r²SCAN with HSE06 band edges predicts that a native O interstitial (O$_\text{i}$) in Ca$_{2}$Pt$_{3}$O$_{8}$ in R-3m (in equilibrium with the host's decomposition products) (remark: further charges may be stable) has a defect formation energy E^f for a mid-gap Fermi level of 1.71 eV. r²SCAN with HSE06 band edges gives a native N interstitial (N$_\text{i}$) in InGa$_{3}$N$_{4}$ in Cm (in equilibrium with the host's decomposition products) a defect formation energy E^f for a mid-gap Fermi level of 3.06 eV. r²SCAN with HSE06 band edges gives an O monovacancy (V$_\text{O}$) in Bi$_{3}$Ga$_{5}$O$_{12}$ in Ia-3d (in the growth regime where the defect forms most readily) (remark: further charges may be stable) a defect formation energy E^f for a mid-gap Fermi level of 2.26 eV. r²SCAN with HSE06 band edges predicts that H in an interstitial position (H$_\text{i}$) in HoMoB$_{4}$ in Pbam (in the growth regime where the defect forms most readily) has a defect formation energy E^f for a mid-gap Fermi level of 1.56 eV. r²SCAN+rVV10 with HSE06 band edges gives an In-on-Al antisite defect (In$_\text{Al}$) in In$_{7}$AlP$_{8}$ in F-43m (in the growth regime where the defect forms most readily) (remark: Its formation energy is below zero at every Fermi level, so either the crystal takes up this defect in bulk, or a competing phase that would limit it isn't listed) a defect formation energy E^f for a mid-gap Fermi level of -0.19 eV. r²SCAN with HSE06 band edges predicts that a N atom occupying an O lattice site (N$_\text{O}$) in Ti$_{2}$O(PO$_{4}$)$_{2}$ in P-1 (Wyckoff position 2i (0.1, 0.24, 0.21), at the chemical potential limit that most favours the defect) has a defect formation energy E^f for a mid-gap Fermi level of 2.35 eV. r²SCAN with HSE06 band edges predicts that a substitutional In atom (In$_\text{Si}$) in open-framework silicon (Si24) in Cmcm (Wyckoff position 8f (0, 0.24, 0.05), at the chemical potential limit most favorable to the defect) has a defect formation energy E^f for a mid-gap Fermi level of 1.11 eV. r²SCAN with HSE06 band edges predicts that an Y atom occupying a Cd lattice site (Y$_\text{Cd}$) in rock-salt cadmium oxide (in the growth regime where the defect forms most readily) (remark: further charges may be stable; Its formation energy is below zero at every Fermi level, so either the crystal takes up this defect in bulk, or a competing phase that would limit it isn't listed) has a defect formation energy E^f for a mid-gap Fermi level of -1.55 eV.